Calculated properties

[r²SCAN+rVV10 with independent particles and HSE06's gap, at 589 nm] Zn4InGaO7 (space group P63/mmc, hexagonal): birefringence at 589 nm, if that lies below the direct gap = 0.007, refractive index at 589 nm, if that lies below the direct gap = 1.99
[r²SCAN with independent particles and HSE06's gap, at 589 nm] Ba2CuO2F (space group R-3m, rhombohedral): birefringence at 589 nm, if that lies below the direct gap = 0.095, refractive index at 589 nm, if that lies below the direct gap = 1.87
[r²SCAN+rVV10 with independent particles and HSE06's gap, at 589 nm] K3NbSe4 (space group Pnma, orthorhombic): birefringence at 589 nm, if that lies below the direct gap = 0.070, refractive index at 589 nm, if that lies below the direct gap = 2.43
[r²SCAN+rVV10 with independent particles and HSE06's gap, at 589 nm] SnSO4 (space group Pnma, orthorhombic): birefringence at 589 nm, if that lies below the direct gap = 0.038, refractive index at 589 nm, if that lies below the direct gap = 1.89
[r²SCAN+rVV10 with independent particles and HSE06's gap, at 589 nm] CsBrCl4 (space group C2/m, monoclinic): birefringence at 589 nm, if that lies below the direct gap = 0.784, refractive index at 589 nm, if that lies below the direct gap = 2.04
[r²SCAN+rVV10 with independent particles and HSE06's gap, at 589 nm] UO2Br2 (space group Cmmm, orthorhombic): birefringence at 589 nm, if that lies below the direct gap = 0.265, refractive index at 589 nm, if that lies below the direct gap = 2.02
[r²SCAN with independent particles and HSE06's gap, at 589 nm] ordered Rb0.5K0.5Br3 (space group P2/m, monoclinic): birefringence at 589 nm, if that lies below the direct gap = 0.729, refractive index at 589 nm, if that lies below the direct gap = 2.11
[r²SCAN+rVV10 with independent particles and HSE06's gap, at 589 nm] BaSi2Se5 (space group Fd-3m): birefringence at 589 nm, if that lies below the direct gap = 0.000
[r²SCAN with independent particles and HSE06's gap, at 589 nm] GeNb2O6 (space group Cc): birefringence at 589 nm, if that lies below the direct gap = 0.215, refractive index at 589 nm, if that lies below the direct gap = 2.52
[r²SCAN with independent particles and HSE06's gap, at 589 nm] NASICON-type NaTi2(AsO4)3: birefringence at 589 nm, if that lies below the direct gap = 0.001, refractive index at 589 nm, if that lies below the direct gap = 1.88
[r²SCAN with independent particles and HSE06's gap, at 589 nm] LuSBr (space group Pmmn): birefringence at 589 nm, if that lies below the direct gap = 0.143, refractive index at 589 nm, if that lies below the direct gap = 2.15
[r²SCAN with independent particles and HSE06's gap, at 589 nm] HfZrO2Se2 (space group R3, rhombohedral): birefringence at 589 nm, if that lies below the direct gap = 0.002, refractive index at 589 nm, if that lies below the direct gap = 2.89
[r²SCAN+rVV10 with independent particles and HSE06's gap, at 589 nm] NaCuS (space group Cmcm): birefringence at 589 nm, if that lies below the direct gap = 2.560, refractive index at 589 nm, if that lies below the direct gap = 3.17
[r²SCAN with independent particles and HSE06's gap, at 589 nm] MgTiF6 (space group R-3): birefringence at 589 nm, if that lies below the direct gap = 0.001, refractive index at 589 nm, if that lies below the direct gap = 1.52
[r²SCAN with independent particles and HSE06's gap, at 589 nm] schafarzikite-type ZnSb2O4: birefringence at 589 nm, if that lies below the direct gap = 0.057, refractive index at 589 nm, if that lies below the direct gap = 2.18
[r²SCAN with independent particles and HSE06's gap, at 589 nm] InSnF3 (space group R3m, rhombohedral): birefringence at 589 nm, if that lies below the direct gap = 0.697, refractive index at 589 nm, if that lies below the direct gap = 2.36
[r²SCAN+rVV10 with independent particles and HSE06's gap, at 589 nm] Cs2PdBr4 (space group P4/mmm): birefringence at 589 nm, if that lies below the direct gap = 0.252, refractive index at 589 nm, if that lies below the direct gap = 1.82
[r²SCAN+rVV10 with independent particles and HSE06's gap, at 589 nm] Cs2PdCl4 (space group P4/mmm): birefringence at 589 nm, if that lies below the direct gap = 0.173, refractive index at 589 nm, if that lies below the direct gap = 1.72
[r²SCAN+rVV10 with independent particles and HSE06's gap, at 589 nm] K2ZnGeS4 (space group P42/nnm, tetragonal): birefringence at 589 nm, if that lies below the direct gap = 0.004, refractive index at 589 nm, if that lies below the direct gap = 2.24
[r²SCAN with independent particles and HSE06's gap, at 589 nm] K22Si10O21 (space group P1, triclinic): birefringence at 589 nm, if that lies below the direct gap = 0.153, refractive index at 589 nm, if that lies below the direct gap = 2.01
[r²SCAN+rVV10 with independent particles and HSE06's gap, at 589 nm] K4HfTe4 (space group Pnma, orthorhombic): birefringence at 589 nm, if that lies below the direct gap = 0.021, refractive index at 589 nm, if that lies below the direct gap = 2.26